Computed values

HSE06 run on rhombohedral Al3ScO6 in R-3 finished: calculated band gap = 6.2 eV
HSE06 run on orthorhombic Fe4O3F5 in Cmcm finished: calculated band gap = 1.6 eV
r2SCAN+U run on K3MgPu2O9 in Cm finished: calculated band gap = 1.0 eV
r2SCAN-L run on tetragonal AgBiSiSe4 in I-4 finished: calculated band gap = 1.0 eV
r2SCAN run on monoclinic Y2MgRh2 in C2/c finished: calculated band gap = 0.0 eV
HISS run on triclinic MnWCr10 in P-1 finished: calculated band gap = 0.0 eV
r2SCAN run on orthorhombic CaNiSn2 in Cmcm finished: calculated band gap = 0.0 eV
TM run on IrPb in P63/mmc finished: calculated band gap = 0.0 eV
HSE06+D3(BJ) run on triclinic C22H12Te4 in P-1 (remark: doubtful: the cell isn't fully relaxed) finished: calculated band gap = 1.4 eV
r2SCAN run on tetragonal Mn2FeS3 in I-4m2 finished: calculated band gap = 0.6 eV
HSE06 run on monoclinic PdTiSe4 in P2/m finished: calculated band gap = 0.0 eV
HSE06 run on tetragonal Ba2TiSe4 in I4/mmm, (100)-oriented surface, film 9.8 angstroms in thickness finished: calculated band gap = 0.9 eV
vdW-DF-C09 run on tetragonal CaTiNbIr2 in I-4m2 finished: calculated band gap = 0.0 eV
PBEsol run on tetragonal Hg4SeSTe2 in I-4 finished: calculated band gap = 0.0 eV
rSCAN run on WP in P-6m2 finished: calculated band gap = 0.0 eV; vs lab value: WP (B31, Pnma): band gap 0 eV (a metal, no gap)
r2SCAN run on AgTa3S6 in P63/mcm finished: calculated band gap = 0.0 eV
OFR2 run on trigonal InGa5AsSb5 in P3m1 finished: calculated band gap = 0.2 eV
RS-DDH run on rhombohedral Zn3MoO6 in R3, (0001)-plane biaxial strain: -1% finished: calculated band gap = 3.4 eV
LDA run on cubic SrPdZn4 in F-43m, with the lattice vectors of SrPdAu4 finished: calculated band gap = 0.0 eV
HSE12s run on tetragonal Mn2AlGe in I4mm, with the lattice vectors of Mn2GaGe (remark: doubtful: it relaxed to a cell whose proportions differ from the given one's by over 8%) finished: calculated band gap = 0.0 eV
HSE06 run on Cr2FeAl in F-43m finished: calculated band gap = 0.0 eV
HSE06 run on ZrNH in F-43m finished: calculated band gap = 2.7 eV
HSE06+D3 run on 2H-CrS2 in P63/mmc, +5.4% shear strain between [11-20] and [0001] finished: calculated band gap = 1.3 eV
HSE06 run on rhombohedral Rb2ScIO6 in R-3m finished: calculated band gap = 3.7 eV
HSE06 run on Ca5Ag4Al in P4/mmm finished: calculated band gap = 0.0 eV
vdW-DF2 run on orthorhombic Al2InGaAsSb3 in Amm2, with the lattice vectors of Al2InGaPSb3 finished: calculated band gap = 0.0 eV
HSE06 run on monoclinic Cu2(AsO4)Cl in P2_1/m finished: calculated band gap = 3.2 eV
HSE06 run on CrCl2 in I41/a finished: calculated band gap = 3.5 eV
r2SCAN run on monoclinic Ti2SiN4 in P2_1/c finished: calculated band gap = 0.0 eV
HISS run on rhombohedral Cr2CdC in R3m, with the lattice vectors of Cr2AlC finished: calculated band gap = 0.0 eV
HSE06 run on Ti2OsPtSb2 in I-42d finished: calculated band gap = 1.6 eV
HSE06 run on monoclinic Ni2GaP in P2_1/c finished: calculated band gap = 0.0 eV